Calculated properties

| compound | space group | functional | result |
|---|---|---|---|
| AgHg<sub>2</sub>GaSe<sub>4</sub> | Cm, No. 8 | hybrid DFT (HSE06) | minimum direct CB1–CB2 splitting near the CBM (HSE06, up to 5 eV) 0.88 eV |
| HfZrS<sub>6</sub> | Pm, No. 6 | hybrid DFT (HSE06) | minimum direct CB1–CB2 splitting near the CBM (HSE06, up to 5 eV) 0.65 eV; limited density-of-states mass m<sub>d</sub> for electrons with the HSE06 hybrid functional 0.66 mₑ |